First-principles data

[r2SCAN + spin-orbit coupling] Fe8GaGe2 (Immm): Ge orbital moment for magnetization along the b axis = 0.002 μB
[r2SCAN+rVV10] CsTbCdTe3 (Cmcm): elastic tensor component C11 = 51.4 GPa, elastic tensor component C12 = 13.4 GPa, elastic tensor component C13 = 10.3 GPa, elastic tensor component C22 = 26.9 GPa, elastic tensor component C23 = 9.6 GPa, elastic tensor component C33 = 65.0 GPa